Ti2Co (I4/mmm, tetragonal), at 8 GPa by r2SCAN → total magnetic moment per atom 0.18 μB/atom
Ba5OS4 (I4, tetragonal) by r²SCAN+rVV10 → cv at 298 K 0.287 J/(g K)
Nb9Co4Ge (I4/mcm, tetragonal) by r2SCAN → r²SCAN fraction of the positive part of CTE(300 K) compensated by modes with γi < 0 0.00 %, αV/3 at 300 K (r2SCAN, full QHA) 7.9 ×10⁻⁶ K⁻¹
Na3AgMgTeO6 (C2, monoclinic) by r2SCAN → atomic volume 11.8 Å³ per atom